compound; space group; method; remark; result
anatase-type ZrO2; I41/amd; SevenNet-0 (machine-learned potential); -; cell volume V (Z = 4) 179.0 Å³
PuOCl; P4/nmm; r²SCAN+U; -; cell volume V (Z = 2) 111.0 Å³
NaW2O2Br6; Imm2; r²SCAN+U+rVV10; -; cell volume V (Z = 2) 533.7 Å³
La2Cu6Al; P-3m1; PET-MAD-S 1.6 (machine-learned potential); -; "cell volume V 155.1 Å³; number of formula units Z 1; volume per atom 17.24 Å³"
CsRbLiInCl6; R3m; PBEsol; -; "cell volume V (hexagonal axes) 1607 Å³; number of formula units Z 6"
Sc3TaO; Pm-3m; r2SCAN; -; "cell volume V 86.34 Å³; number of atoms in the cell 5"
RbIF6; Fm-3m; HSE06; -; "cell volume V 899.8 Å³; number of formula units Z 4"
V2MoZrN4; P-6m2; HSE06; -; cell volume V (8 atoms) 77.52 Å³
Cr2GeC MAX phase; -; r2SCAN; -; "cell volume V 95.36 Å³; number of formula units Z 2"
Co2SSe; I-42d; PBEsol; -; "cell volume V 254.4 Å³; number of formula units Z 4"
Bi3O4Cl; P4/mmm; r²SCAN+D4; -; "cell volume V 138.2 Å³; number of atoms in the cell 8; volume per atom 17.28 Å³"
Cd4Hg6Se4Te5S; Pm; PBEsol; -; "cell volume V 622.1 Å³; number of formula units Z 1; volume per atom 31.11 Å³"
Ti4CN3; Pm-3m; PET-OMat-S (machine-learned potential); -; cell volume V (8 atoms) 77.99 Å³
Nb2Te3; P21/m; PET-OMat-S (machine-learned potential); doubtful: it relaxed to a cell whose proportions differ from the given one's by over 8%; "cell volume V 271.2 Å³; number of atoms in the cell 10"
CaBeSe2; I-42d; r2SCAN; -; cell volume V (Z = 4) 355.0 Å³
Co3NiAg2Al6; I4mm; MACE-MPA-0 (machine-learned potential); -; "cell volume V 315.4 Å³; number of formula units Z 2"
LiHfIrSi; F-43m; vdW-DF-cx; -; cell volume V (16 atoms) 233.3 Å³
MgBeZn2S4; P3m1; HSE06; -; "cell volume V 153.7 Å³; number of formula units Z 1"
A15 Cr3Pt; Pm-3n; LDA; -; "cell volume V 96.18 Å³; number of formula units Z 2"
Hf6CO2; P-31m; LDA; -; "cell volume V 133.3 Å³; number of formula units Z 1"
Na2LaYS4; I-4m2; r2SCAN; -; "cell volume V 381.5 Å³; number of formula units Z 2"
rock-salt LiBr; Fm-3m; PW91; -; cell volume V (Z = 4) 167.2 Å³
C8H28Cl8N4O2Sn; P-1; r²SCAN+rVV10; -; cell volume V (Z = 1) 515.1 Å³
Pb7SnSe8; Fm-3m; GFN1-xTB (tight binding); -; "cell volume V 1628 Å³; number of formula units Z 4"
Ir2Nb9N8; R3m; LDA; -; "cell volume V (hexagonal axes, 57 atoms) 638.4 Å³; volume per atom 11.20 Å³"
Co2RhSb3; P2/m; r²SCAN+rVV10; -; "cell volume V (72 atoms) 1344 Å³; volume per atom 18.67 Å³"
ZnAs2; P21/c; LAK; -; "cell volume V 589.2 Å³; number of atoms in the cell 24"
Ag3Zn6Ga2BO12; I222; MACE-MPA-0 (machine-learned potential); -; "cell volume V 593.2 Å³; number of formula units Z 2; volume per atom 12.36 Å³"
Sn6Se2Te3S; C2; r2SCAN; -; "cell volume V (24 atoms) 723.2 Å³; volume per atom 30.13 Å³"
GeS2; I41/amd; HSE06; -; "cell volume V 254.2 Å³; number of atoms in the cell 12"
Ag5Ga5Te6S4; C222; r²SCAN+rVV10; -; "cell volume V 1051 Å³; number of formula units Z 2; volume per atom 26.28 Å³"
NaCl-type MgTe; -; PET-OMat-S (machine-learned potential); -; cell volume V (Z = 4) 213.0 Å³